DFT results

Formula & Symmetry & System & experiment & Method & Remark & Result \\
\hline
Al3Fe & P4_2/mnm & - & Al3Fe (C2/m): thermal conductivity = 7.95 W/(m K) (thin reaction layer between steel and cast Al) & HSE06 & - & lattice thermal conductivity along a at 300 K by the Boltzmann equation in HSE06 11.05 W/(m K); lattice thermal conductivity along b at 300 K by the Boltzmann equation in HSE06 11.05 W/(m K); lattice thermal conductivity along c at 300 K by the Boltzmann equation in HSE06 8.94 W/(m K); free path beyond which half of the heat is carried at 300 K by the Boltzmann equation in HSE06 53.2 nm; mean lattice thermal conductivity with one isotope of each element at 300 K by the Boltzmann equation in HSE06 10.37 W/(m K); share of the heat-carrying phonons' scattering that is by four-phonon collisions at 300 K by the Boltzmann equation in HSE06 3.4 % \\
monoclinic FeAsO4 & P21/c & - & - & HSE06 & - & electronic permittivity 3.71; refractive index 1.93; birefringence 0.041; reflectance below the gap 0.100; electronic polarisability 8.53 Å³ per formula unit \\
α-KNO3 & Pnma & - & shear modulus = 7.17 GPa, Young's modulus = 18.9 GPa, Poisson's ratio = 0.32, density = 2.11 g/cm³ (orthorhombic, 298 K) & r2SCAN & - & shear modulus 9.1 GPa; Young's modulus 23.7 GPa; Poisson ratio 0.30; density 2.16 g/cm³; hydrostatic bulk modulus 18.5 GPa; universal anisotropy index 0.41 \\
InAuSr3 & C2/m & - & - & r2SCAN & - & elastic constant (C11) 45.4 GPa; elastic constant (C12) 18.8 GPa; elastic constant (C13) 14.2 GPa; elastic constant (C22) 38.3 GPa; elastic constant (C23) 25.3 GPa; elastic constant (C33) 34.3 GPa \\
AuPtSb & C2/m & - & - & r2SCAN & - & permittivity at 633 nm (ε1) -13; permittivity at 633 nm (ε2) 23 \\
HoTe(100)/TiAlN2(001) [rock salt (100)] interface & - & - & - & r2SCAN+rVV10 & - & work of separation 1.12 J/m²; shortest distance across 2.67 Å; contact potential 1.58 eV \\
lammerite (Cu3As2O8) & P2_1/c & - & - & r2SCAN shifted to the HSE06 gap & - & onset of direct absorption at 1 per μm 3.90 eV; computed onset above band gap 0.03 eV; onset of direct absorption at 10 per μm 4.01 eV; direct absorption at 589 nm 0.00 per μm; efficiency of an ideal solar cell 0.5 μm thick by direct absorption 0.1 % \\
VNi4Pd3 & I4/mmm & - & - & r2SCAN+SOC & - & orbital moments (spins along c, V) -0.007 μB; orbital moments (spins along a, V) -0.005 μB \\
amorphous titanium niobium bismuth silicon oxide (Nb/(Ti+Nb+Bi+Si) = 0.23, Bi/(Ti+Nb+Bi+Si) = 0.14, Si/(Ti+Nb+Bi+Si) = 0.05) & - & - & - & r2SCAN+rVV10 & a learned potential made the glass & density 4.858 g/cm³; Young's modulus 92.792 GPa; mean coordination of the cations 5.617; mean bond length 2.000 Å; formation energy -2.949 eV/atom \\
Zn2PdBaSi & I4mm & +4.5% shear, axes [110] and [001] & - & r2SCAN+D3(BJ)-ATM & - & density of states within about 0.2 eV of the Fermi level 0.425 states/eV per atom; energy relative to the unstrained cell 4.917 meV/atom; shear stress 1.712 GPa \\
wurtzite-stannite Cu2ZnGeS4 & Pmn21 & N on S's site, site 2a at 0 0.68 0.36 & - & r2SCAN with HSE06 band edges & further charges may be stable & transition level above valence band (0/-1) 0.54 eV; transition level below conduction band (0/-1) 1.23 eV \\
CrSO4F & P-1 & at a temperature of 600 K & - & r2SCAN+U & - & lattice thermal conductivity within one 100 nm grain (a) 2.5 W/(m K); lattice thermal conductivity within one 100 nm grain (b) 2.0 W/(m K); lattice thermal conductivity within one 100 nm grain (c) 2.4 W/(m K) \\
W3Y2Ba6O18 & R-3m & at a temperature of 300 K & - & r2SCAN & - & lattice thermal conductivity 1.9 W/(m K); isotopically pure lattice thermal conductivity 1.9 W/(m K); lattice thermal conductivity in 100 nm grains 1.7 W/(m K); lattice thermal diffusivity 0.85 mm²/s; isochoric heat capacity 2.27 MJ/(m³ K); heat capacity weighted anharmonic linewidth percent of frequency 3.0 \\
scheelite-type RbIO4 & - & Cl replacing O, in equilibrium with the host's decomposition products & - & r2SCAN with HSE06 band edges & - & formation energy with Fermi level in mid gap 2.01 eV \\
NpNiBaO6 & C2 & at a temperature of 600 K & - & r2SCAN+U & - & median free path (heat carriers) 8.0 nm; median speed (heat carriers) 2.2 km/s; median lifetime (heat carriers) 3.5 ps \\
amorphous zirconium hafnium titanium lutetium oxide (Hf/(Zr+Hf+Ti+Lu) = 0.24, Ti/(Zr+Hf+Ti+Lu) = 0.16, Lu/(Zr+Hf+Ti+Lu) = 0.14) & - & - & - & r2SCAN+rVV10 & a learned potential made the glass; this method failed its lab check; its conductivities tend to be low & Allen-Feldman thermal conductivity (100 K) 0.422 W/(m K); Allen-Feldman thermal conductivity (150 K) 0.602 W/(m K); Allen-Feldman thermal conductivity (200 K) 0.737 W/(m K); Allen-Feldman thermal conductivity (250 K) 0.833 W/(m K); Allen-Feldman thermal conductivity (400 K) 0.986 W/(m K); Allen-Feldman thermal conductivity (500 K) 1.03 W/(m K) \\